Formula & Space group & Functional & Result \\
\hline
NaMoGa2F6 & No. 225 & mBJ & highest spin moment of any atom 2.606 Bohr magnetons \\
CsGaP & Immm & r2SCANh & volume 33.1 Å³/atom \\